Computed values

Ti2Pt2Cu2InAl [P-4m2] by r2SCAN meta-GGA → formation energy relative to the convex hull 6 meV per atom, atomisation energy per atom 4.97 eV atom⁻¹, total density of states (TDOS) at EF 0.42 per eV per atom, unrenormalised electronic heat capacity coefficient 7.84 mJ/(mol K²), crystal density 10.41 g/cm^3, formation energy per atom including spin-orbit coupling -0.654 eV atom⁻¹
chalcopyrite CdGeP2 [I-42d] by r2SCAN, quasi-harmonic to first order, at constant pressure, with the electrons' part, if any → Cp(300 K) from r2SCAN 89.6 J/(mol K)
La₆CuIn₅ [Cmmm, No. 65] by r2SCAN meta-GGA → formation energy relative to the convex hull 58 meV per atom, atomisation energy per atom 3.81 eV atom⁻¹, total density of states (TDOS) at EF 0.86 per eV per atom, unrenormalised electronic heat capacity coefficient 24.2 mJ/(mol K²), crystal density 6.75 g/cm^3
Ba2Pd3PtIn4 [P-4m2] by r2SCAN meta-GGA → formation energy relative to the convex hull 31 meV per atom, atomisation energy per atom 3.87 eV atom⁻¹, total density of states (TDOS) at EF 0.53 per eV per atom, unrenormalised electronic heat capacity coefficient 12.5 mJ/(mol K²), crystal density 8.38 g/cm^3, formation energy per atom including spin-orbit coupling -0.694 eV atom⁻¹